DFT results

* monoclinic TaNb$_{3}$O$_{10}$ [Cm]: DFT-PBEsol conventional cell volume (28 atoms) 385.0 Å³, volume per atom 13.75 Å³
* PbSiO3 [Pm-3m]: DFT (LDA) conventional cell volume (Z = 1) 49.84 Å³
* orthorhombic CaAg [Cmcm]: DFT-r2SCAN conventional cell volume (Z = 4) 215.2 Å³
* La2Ni9Zn8 [R-3m]: DFT-r2SCAN conventional cell volume (hexagonal axes, 57 atoms) 803.1 Å³
* Pt5AlGa [P4/mmm]: PET-OMat-S (machine-learned potential) conventional cell volume 112.1 Å³, number of formula units Z 1
* monoclinic NaTaNb$_{2}$O$_{5}$F$_{6}$ [C2/c]: r2SCANh conventional cell volume 910.8 Å³, number of atoms in the cell 60
* tetragonal Rb$_{2}$MoIBr$_{5}$ [I4mm]: r2SCAN+U+rVV10 conventional cell volume (18 atoms) 604.3 Å³
* rhombohedral YNbCS [R3m]: DFT-r2SCAN conventional cell volume (hexagonal axes, Z = 3) 190.9 Å³
* CuScSi2O6 [R32]: SevenNet-0 (machine-learned potential) conventional cell volume (hexagonal axes) 266.3 Å³, number of formula units Z 3
* tetragonal CsGa$_{2}$SbSe$_{2}$ [P$\bar{4}$m2]: r2SCAN+rVV10 conventional cell volume 176.2 Å³, number of formula units Z 1
* monoclinic Li$_{3}$Cu$_{4}$SnO$_{8}$ [C2/m]: DFT-r2SCAN conventional cell volume (Z = 2) 310.7 Å³, volume per atom 9.710 Å³
* Zr2Ni3Rh3 [Pmmm]: DFT-r2SCAN conventional cell volume 113.0 Å³, number of formula units Z 1
* Zr4Ta3Nb4VN4 [I4mm]: DFT-PBEsol conventional cell volume 471.6 Å³, number of atoms in the cell 32, volume per atom 14.74 Å³
* orthorhombic La$_{2}$GdAu$_{3}$In$_{3}$ [Amm2]: DFT-r2SCAN conventional cell volume (Z = 2) 445.7 Å³
* cubic MgHfNi$_{2}$ [Fm$\bar{3}$m]: SOGGA conventional cell volume 229.5 Å³, number of atoms in the cell 16, volume per atom 14.35 Å³
* Gd2Cu4Ga5P9 [R3m]: DFT-r2SCAN conventional cell volume (hexagonal axes) 1130 Å³, number of atoms in the cell 60
* Ti3Nb3Pt2 [Pmm2]: r2SCAN+SOC conventional cell volume 132.4 Å³, number of atoms in the cell 8
* orthorhombic Ag$_{2}$Se [P2$_{1}$2$_{1}$2$_{1}$]: DFT-r2SCAN conventional cell volume (Z = 4) 241.3 Å³, volume per atom 20.11 Å³
* orthorhombic SnMnBO$_{4}$ [Pnma]: PBE+U conventional cell volume 369.0 Å³, number of atoms in the cell 28
* orthorhombic HgCd$_{2}$BeTe$_{4}$ [Pmn2$_{1}$]: r2SCAN+rVV10 conventional cell volume 496.5 Å³, number of formula units Z 2, volume per atom 31.03 Å³
* monoclinic Mn$_{2}$Rh$_{2}$SbPb$_{3}$ [Pm]: DFT-PBE conventional cell volume (8 atoms) 172.2 Å³
* orthorhombic BaPbO$_{3}$: SevenNet-l3i5 (machine-learned potential) conventional cell volume (Z = 4) 330.6 Å³
* trigonal Ag$_{3}$Bi$_{2}$SbS$_{6}$ [P$\bar{3}$m1]: RPBE+D3 conventional cell volume (Z = 1) 266.2 Å³
* monoclinic HfZr$_{3}$O$_{8}$ [C2/m]: DFT (LDA) conventional cell volume (24 atoms) 254.0 Å³
* rhombohedral SnZrCl$_{6}$ [R$\bar{3}$]: DFT-PBEsol conventional cell volume (hexagonal axes, 24 atoms) 655.5 Å³, volume per atom 27.31 Å³
* rhombohedral RbLuO$_{2}$ [R$\bar{3}$m]: DFT-HSE06 conventional cell volume (hexagonal axes, 12 atoms) 196.6 Å³
* half-Heusler LiZnP: DFT-PBEsol conventional cell volume 182.7 Å³, number of formula units Z 4
* K2GeAs2 [Ibam]: DFT-PBE conventional cell volume (20 atoms) 638.6 Å³
* monoclinic C$_{6}$H$_{18}$Si$_{2}$Po [C2/c]: r2SCAN+D3(BJ) conventional cell volume 1186 Å³, number of formula units Z 4
* tetragonal Cu$_{2}$Bi$_{2}$HfO$_{4}$Se$_{2}$ [I4/mmm]: DFT-r2SCAN conventional cell volume (Z = 2) 336.2 Å³
* body-centered cubic Al: DFT-PBEsol conventional cell volume (2 atoms) 33.28 Å³
* cubic V$_{2}$CrMn [Fm$\bar{3}$m]: DFT-r2SCAN conventional cell volume (16 atoms) 202.4 Å³